DFT results

Fe5Co2Ge (I4/mmm) by PBEsol+DMFT => maximum dynamically screened moment of a d shell in the paramagnetic state 2.131 μB, maximum equal-time d-shell moment 2.495 μB
(010) MnOF2 surface (P21/c), 7.4 Å film by PBEsol+DMFT => maximum dynamically screened moment of a d shell in the paramagnetic state 4.692 μB, maximum equal-time d-shell moment 4.729 μB
MnIr2Ga (Fm-3m), Fe substituting for Mn, 1 in 8 by PBEsol+DMFT => maximum dynamically screened moment of a d shell in the paramagnetic state 3.750 μB, maximum equal-time d-shell moment 3.886 μB
CoBi2O6 (P-31m), +0.8% uniaxial strain along [0001] by PBEsol+DMFT => maximum dynamically screened moment of a d shell in the paramagnetic state 2.828 μB, maximum equal-time d-shell moment 2.869 μB